PBE run on BeZnSe2 [I-42d] finished: cell volume (16 atoms) = 323.8 Å³
r2SCAN+U run on RbKMnCl5 [P4/mmm] finished: cell volume V = 478.2 Å³, number of atoms in the cell = 16
PBEsol run on La4Y2PSb5 [P-1] finished: unit-cell volume = 368.1 Å³, number of atoms in the cell = 12
HISS run on FrPtH2 [Cmcm] finished: unit cell volume = 381.7 Å³, number of formula units Z = 4